Within r²SCAN, Ba5 Nb5 O14 (P2/m) is found to have a plasma frequency ω_p of 3.19 eV, a root mean square (RMS) electron velocity on the Fermi surface of 4.57 ×10⁵ m/s, a bulk resistivity × electron mean free path of 23.9 ×10⁻¹⁶ Ω m², a minimum plasma energy ħω_p of 1.52 eV, a plasma frequency along the direction where it is highest of 4.59 eV and a product of resistivity and electron mean free path along the most favourable axis of 12.7 ×10⁻¹⁶ Ω m².

Within r²SCAN, PtAg3 (C2/m) is found to have a plasma frequency ω_p of 6.61 eV, a root mean square (RMS) electron velocity on the Fermi surface of 9.34 ×10⁵ m/s, a bulk resistivity × electron mean free path of 10.8 ×10⁻¹⁶ Ω m², a minimum plasma energy ħω_p of 6.11 eV, a plasma frequency along the direction where it is highest of 7.16 eV and a product of resistivity and electron mean free path along the most favourable axis of 8.59 ×10⁻¹⁶ Ω m².

Ag3 Br3 F1 (Cmcm) was studied in r²SCAN+rVV10, where its plasma frequency ω_p equals 2.54 eV, its root mean square (RMS) electron velocity on the Fermi surface equals 3.34 ×10⁵ m/s, its bulk resistivity × electron mean free path equals 28.3 ×10⁻¹⁶ Ω m², its minimum plasma energy ħω_p equals 0.45 eV, its plasma frequency along the direction where it is highest equals 4.10 eV and its product of resistivity and electron mean free path along the most favourable axis equals 11.3 ×10⁻¹⁶ Ω m².

Within r²SCAN, NbRhZn (Imm2) is found to have a plasma frequency ω_p of 5.07 eV, a root mean square (RMS) electron velocity on the Fermi surface of 5.37 ×10⁵ m/s, a bulk resistivity × electron mean free path of 10.7 ×10⁻¹⁶ Ω m², a minimum plasma energy ħω_p of 3.57 eV, a plasma frequency along the direction where it is highest of 5.93 eV and a product of resistivity and electron mean free path along the most favourable axis of 7.77 ×10⁻¹⁶ Ω m².